We ran r2SCAN meta-GGA on PtAu₃H (#156) and found that its cell volume V is 73.25 Å³, its number of formula units Z is 1 and its volume per atom is 14.65 Å³.
We ran DFT (PBEsol) on Ca2Si (Fm-3m) and found that its cell volume V (12 atoms) is 359.5 Å³.
When La8RuRh2Pt (P2/m) is calculated with r2SCAN meta-GGA, the cell volume V is 399.7 Å³ and the number of formula units Z is 1.
When Al₂SnSi₂ (#3) is calculated with r2SCAN meta-GGA, the cell volume V (Z = 16) is 1653 Å³.